Calculated properties

compound & space group & system & method & remark & result & measured \\
\hline
SnF4 & Fdd2 & - & r2SCAN+rVV10 & - & mass density 5.06 g/cm^3; ΔE vs. competing phases 41 meV/atom; cohesive energy (E_coh) 4.03 eV per atom & SnF4 (I4/mmm): density = 4.975 g/cm³, cohesive energy = 3.69 eV per atom (heats of formation) \\
rhombohedral Cu2Co15Lu2 & R-3m & - & r²SCAN & - & maximum on-site magnetic moment 1.90 μ_B; magnetisation μ_0M 1.24 T; abs(P(E_F)) 54 % & - \\
zinc blende ZnS & - & substitutional N impurity at the S site, 25% N-doped & GGA-PBE & - & cell length a 5.218 angstrom; average of the 4 shortest interatomic distances from the doping site 1.981 angstrom; relative variation of the volume per atom -12.12 % & - \\
rhombohedral VScC2 & R-3m & (11-20) surface, 6.1 Å thick film & RPBE & - & work function Φ 3.20 eV & - \\
KTaN2 & P212121 & - & r2SCAN+rVV10 & - & volume per atom 18.2 Å3/atom & - \\
BaPbHf2S6 & Pmn21 & - & an optimally tuned hybrid (PBE-based) & - & tuned short-range Hartree–Fock exchange fraction 25.7 %; spread of the WF selected for tuning 2.64 Å² & - \\
tetragonal ZnMg3Cd4Te8 & I-4m2 & - & mBJ & - & electron effective mass 0.19 m_e & - \\
trigonal sodium holmium fluoride & P3 & - & r2SCAN+rVV10 & 4f levels left out & calculated smallest direct gap 8.59 eV & - \\
triclinic ReK3NCl5 & P1 & - & rev-vdW-DF2 & - & mass density 3.18 g/cm^3; ΔE vs. competing phases 96 meV/atom & - \\
MgV2O3 & P-3m1 & - & r2SCAN+rVV10 & - & mass density 5.04 g/cm^3; cohesive energy (E_coh) 5.89 eV per atom & - \\
trigonal Be3EuCaO5 & P3 & - & r²SCAN & - & formation energy per atom -2.96 eV per atom & - \\
tetragonal Cs2Cl3 & P42/mnm & - & r2SCAN+rVV10 & - & volume per atom 39.6 Å3/atom & - \\
NbVO3(OH) & Cc & - & r2SCAN+rVV10 & - & calculated smallest direct gap 0.48 eV & - \\
tetragonal GaNbRu2 & I4/mmm & - & r²SCAN & - & formation energy per atom -0.57 eV per atom & - \\
Sc2RuSi & Fm-3m & - & r²SCAN & - & ρ(300 K) for 8 nm × 8 nm wire from r2SCAN 44.6 micro-ohm cm & - \\
monoclinic Ta2AlLi7O10 & C2 & - & r²SCAN & - & mass density 5.51 g/cm^3; ΔE vs. competing phases 43 meV/atom; cohesive energy (E_coh) 5.67 eV per atom & - \\